Li$_{4}$Ba$_{3}$SrP$_{4}$ (No. 12) by PBEsol (remark: doubtful: differences from other cells or methods may come from unequal k-meshes, smearings or other settings) => isotropically averaged linear thermal expansion coefficient (TEC) at 300 K 13.85 ×10⁻⁶ K⁻¹, thermodynamic Grüneisen parameter γ$_{th}$ at 300 K 1.151